Computed values

r²SCAN run on PtAs2 [Pa-3] finished: calculated Eg (direct) = 1.12 eV, bandgap calculated with spin–orbit coupling (SOC) = 0.38 eV [measured: band gap = 0.8 eV (polycrystal, thermal gap, approximate, sintered sample, from 700-1000 K data, resistivity vs temperature)]